Cs2SrPa2S7 (space group I4/mmm) was studied in r2SCAN+rVV10 shifted to the HSE06 gap, where its computed onset energy in excess of the band gap E<sub>g</sub> equals 0.43 eV, its energy at which direct absorption first reaches 10 per micrometre equals 2.62 eV, its α at 589 nm (direct transitions only) equals 0.00 per μm and its ideal solar conversion efficiency of a 0.5 micron thick PV cell without phonon-assisted absorption equals 10.3 %.

Within r2SCAN+U, vanadium fluorophosphate (V(PO<sub>4</sub>)F) (space group P-1) is found to have a formation energy relative to the convex hull of 6 meV atom⁻¹ and a calculated density of 3.29 g/cm³.